Simulation summary

DFT-PBEsol gives Zr4Li (C2/m) a cell volume of 207.2 Å³ and a number of formula units Z of 2.
DFT-r2SCAN predicts that rhombohedral Li2LuCu2Si2 (R-3m) has a unit cell volume (hexagonal axes, Z = 3) of 332.2 Å³.
PET-OMat-S (machine-learned potential) gives orthorhombic InPO4 (Pnma) a unit cell volume (24 atoms) of 310.4 Å³.
SevenNet-0 (machine-learned potential) gives tetragonal Sc2In3 (P4/m) a cell volume of 230.0 Å³ and a number of atoms in the cell of 10.